First-principles data

Sr₂MgBiSb (space group Cmc2₁, no. 36); r2SCAN+rVV10; rms displacement u_rms of Bi along [100] at T = 298 K 0.095 angstrom; root-mean-square displacement of bismuth atoms along b at 298 K 0.108 angstrom; rms vibrational amplitude of bismuth in the c direction at 298 K 0.168 angstrom; rms displacement u_rms of Sb along [100] at T = 298 K 0.094 angstrom; root-mean-square displacement of antimony atoms along b at 298 K 0.111 angstrom; rms vibrational amplitude of antimony in the c direction at 298 K 0.105 angstrom
Na5HF4 (space group C2/m), +0.5% biaxial strain in the (010) plane; HSE06+BSE; exciton binding energy (lowest direct state) 1.909 eV; EX (lowest bright state) 4.715 eV; n(589 nm) with excitonic effects 1.524
SrLaCuN2 (space group I4mm); r2SCAN; mass density 5.90 g/cc; energy above the convex hull of competing phases -12 meV/atom; crystal binding energy relative to isolated atoms 4.79 eV atom⁻¹
WRuB6 (space group Imm2); r2SCAN; magnetic moment per atom 0.00 Bohr magnetons per atom
CuInTeS (space group Cc); r2SCAN with spin–orbit coupling (remark: The undoped crystal's own electrons and holes change the coefficient by 10 μV/K or more up to 10¹⁸ per cm³ at 600 K and up to 10¹⁹ at 900 K, and the second set's often at heavier doping and lower temperature too. Those values, of which some even have their sign reversed, hang on the gap, and on giving electrons and holes the same relaxation time. r2SCAN usually makes a gap too narrow. HSE06 gives these bands a gap of 1.00 eV); intrinsic electrical conductivity in the most conductive direction divided by the relaxation time at 300 K 0.00038 ×10¹⁸ per Ω m s; intrinsic electrical conductivity in the most conductive direction divided by the relaxation time at 600 K 0.069 ×10¹⁸ per Ω m s; intrinsic electrical conductivity in the most conductive direction divided by the relaxation time at 900 K 0.49 ×10¹⁸ per Ω m s; σ/τ (no doping, second principal direction, T = 300 K) 0.00031 ×10¹⁸ per Ω m s; σ/τ (no doping, second principal direction, T = 600 K) 0.058 ×10¹⁸ per Ω m s; σ/τ (no doping, second principal direction, T = 900 K) 0.42 ×10¹⁸ per Ω m s
BaCuO2 (space group Cmcm); r2SCAN; lowest optical-branch frequency at the BZ center (negative for an imaginary mode) 68.92 1/cm
Hf₂ZrNi₂Pt₂As₄ (space group Pm, no. 6); r2SCAN; occupation n_5d per Pt atom 8.8; DOS-weighted average of E − EF over occupied Pt 5d states -4.07 eV; occupation n_4s per As atom 1.6; DOS-weighted average of E − EF over occupied As 4s states -12.37 eV; occupation n_4p per As atom 3.7; DOS-weighted average of E − EF over occupied As 4p states -4.60 eV
Sr₂TaO₃N (space group Cmcm, no. 63), electrons in the conduction band; r2SCAN with spin–orbit coupling; Seebeck coefficient S at T = 300 K and doping concentration 1e+18 cm⁻³ -482 μV/K; Seebeck coefficient S at T = 300 K and doping concentration 1e+19 cm⁻³ -284 μV/K; Seebeck coefficient S at T = 300 K and doping concentration 1e+20 cm⁻³ -94 μV/K
Ba2HI2F (space group P-4m2); r2SCAN+rVV10; conduction-band density-of-states effective mass 0.58 m_e; effective DOS Nc (T = 300 K) 1.1e+19 cm⁻³; energy separation to the next conduction band 0.72 eV; effective mass of a hole (m*h) 1.8 m_e; density of states effective mass of holes 3.6 m_e; Nv at 300 K 1.7e+20 cm⁻³
CuNi2O4 (space group C2/c); r2SCAN+U; heat of formation -0.89 eV atom⁻¹
Ag₂MgSnTe₄ (space group I-4, no. 82); r2SCAN with spin–orbit coupling (remark: The undoped crystal's own electrons and holes change the coefficient by 10 μV/K or more up to 10¹⁸ per cm³ at 600 K and up to 10¹⁹ at 900 K, and the second set's often at heavier doping and lower temperature too. Those values, of which some even have their sign reversed, hang on the gap, and on giving electrons and holes the same relaxation time. r2SCAN usually makes a gap too narrow. HSE06 gives these bands a gap of 0.89 eV); Seebeck coefficient along a at zero doping and T = 300 K -550 μV/K; Seebeck coefficient along a at zero doping and T = 600 K -240 μV/K; Seebeck coefficient along a at zero doping and T = 900 K -141 μV/K; undoped c-axis Seebeck coefficient at 300 K -434 μV/K; undoped c-axis Seebeck coefficient at 600 K -164 μV/K; undoped c-axis Seebeck coefficient at 900 K -32 μV/K
PbCd₃SSe₃ (space group P3m1, no. 156); PET-OMAD-S (machine-learned potential) (remark: without LO-TO splitting); highest phonon wavenumber at q = 0 (without LO–TO splitting) 205 1/cm
Zr₂RhPd₅ (space group Pbam, no. 55); r2SCAN; plasma frequency ωp 3.60 eV; root-mean-square Fermi velocity 4.47 ×10⁵ m/s; ρ·λ 20.8 ×10⁻¹⁶ Ω m²; lowest Drude plasma frequency 3.45 eV; maximum plasma frequency 3.82 eV; best-axis ρλ 18.8 ×10⁻¹⁶ Ω m²
LaAuZn2 (space group Cmcm); r2SCAN; density of states at the Fermi energy 0.56 per eV per atom
C₆H₈BKN₄ (space group Cmc2₁, no. 36); r2SCAN+rVV10 and r2SCAN; C11 17.0 GPa; C12 7.3 GPa; C13 7.5 GPa; C22 18.5 GPa; C23 10.7 GPa; C33 20.4 GPa
R3m ZrCl2(0001) on R-3m YOF(0001); r2SCAN+rVV10; work of separation 0.251 J m-2; smallest cross-interface atomic separation 3.05 angstrom; potential step due to the interface dipole 0.0467 eV
crystalline Mo₃WN₄/ZrO₂, with 2 O/nm² at the interface; r2SCAN (remark: a learned potential made the glass; this method failed its lab check); effective metal work function 4.341 eV
Sc₃Ga₄ (space group Immm, no. 71); r2SCAN; atomic volume 18.6 Å³ per atom
KAlSbH (space group R3m, no. 160), (0001)-plane biaxial strain: -1%; r2SCAN; lattice parameter a 4.316 angstrom; length of lattice vector c 19.14 angstrom; mass density 3.047 g/cc; ⟨dNN⟩ 2.181 angstrom; min. K–1NN distance 2.749 angstrom; longest K–neighbour distance in the first coordination sphere 2.749 angstrom
Ge₃Si₅ (space group R3m, no. 160), -1.6% [0001] uniaxial strain; HSE06; computed bandgap 0.94 eV
CsLiCu₂Br₄ (space group I222, no. 23); BLYP; reciprocal of the direction-averaged inverse hole effective mass 1.971 m_e
α-bismuth tetratitanate, oxygen interstitial, at the allowed chemical potentials that minimize its formation energy; r2SCAN with HSE06 band edges; defect formation energy ΔHD,q (q = +4, EF = EV) -0.38 eV; defect formation energy ΔHD,q (q = +3, EF = EV) -0.10 eV; defect formation energy ΔHD,q (q = +1, EF = EV) 1.74 eV; defect formation energy ΔHD,q (q = 0, EF = EV) 1.78 eV
Fr₂NpI₆ (space group Fm-3m, no. 225); r2SCAN+U; heat of formation -1.48 eV atom⁻¹
sulfurous anhydride (space group Aea2, no. 41); r2SCAN+D3(BJ); lowest optical-branch frequency at the BZ center (negative for an imaginary mode) 66.98 1/cm
Ca₂LaAlN (space group P4/mmm, no. 123); rev-vdW-DF2; atomic volume 24.6 Å³ per atom
HfMoGe (space group Pnma, no. 62), +1% biaxial strain in (010), no Poisson relaxation; HISS; density of states N(E) averaged over approximately EF ± 0.4 eV 0.303 states/eV per atom; strain energy 4.753 meV/atom; average in-plane normal stress (+ tensile, − compressive) 4.444 GPa
RbPd₂Te₃ (space group R-3m, no. 166); r2SCAN+rVV10; bulk/shear modulus ratio 2.03; longitudinal sound velocity vL 2.64 km s⁻¹; shear sound velocity 1.44 km s⁻¹; average sound velocity 1.60 km s⁻¹; TD 153 K; κ_min 0.31 W/m·K
TiPtS₂Se₂ (space group P-3m1, no. 164), under an applied pressure of 6 GPa; GFN1-xTB (tight binding) (remark: doubtful: it relaxed to a cell whose proportions differ from the given one's by over 8%; without LO-TO splitting); highest phonon wavenumber at q = 0 (without LO–TO splitting) 328 1/cm
In₂(CN₂)₃ (space group R-3c, no. 167), hydrogen interstitial defect, at the allowed chemical potentials that minimize its formation energy; r2SCAN with HSE06 band edges; defect formation energy ΔHD,q (q = +1, EF = EV) -0.97 eV; defect formation energy ΔHD,q (q = -1, EF = EV) 3.88 eV
MgCo2Sn4 (space group R-3m); r2SCAN; mean Bader effective charge QB of Mg 1.52 e; mean Bader effective charge QB of Co -0.69 e; mean Bader effective charge QB of Sn -0.03 e
AgInₓAs₁₋ₓSe₂ (x = 0.5) (space group R-3m, no. 166), random mixed crystal; r2SCAN; average In–Se nearest-neighbor distance 2.80 angstrom; average As–Se nearest-neighbor distance 2.82 angstrom
BaAg₄Zn₄ (space group I4/m, no. 87); r2SCAN; intensity reflection coefficient at 450 nm 66 %; intensity reflection coefficient at 550 nm 74 %; intensity reflection coefficient at 633 nm 74 %; intensity reflection coefficient at 650 nm 75 %